Simulation summary

crystal & symmetry & case & functional & remark & result \\
\hline
Rh$_{2}$AsTe & P4mm, no. 99 & - & r²SCAN+rVV10 & - & field gradient Vzz (Rh) 3.31 ×10²¹ V/m²; field gradient's asymmetry (Rh) 0.16; field gradient Vzz (As) -3.88 ×10²¹ V/m²; field gradient's asymmetry (As) 0.00; quadrupole coupling size (As) 29.2 MHz; highest NQR line (As) 14.6 MHz \\
AcO & R-3m & (10-14) surface & r²SCAN+rVV10 & - & surface energy 0.7 J/m² \\
N & P-1 & - & rev-vdW-DF2 & doubtful & hole mass (harmonic mean over directions) 5.160 m_e \\
Tm(HCO2)3 & R3m & - & r²SCAN & signs depend on the cell's orientation & ions' part of the Pockels coefficient (r22) -1.36 pm/V; ions' part of the Pockels coefficient (r51) -1.30 pm/V; ions' part of the Pockels coefficient (r33) 0.86 pm/V; ions' part of the Pockels coefficient (r13) -0.78 pm/V \\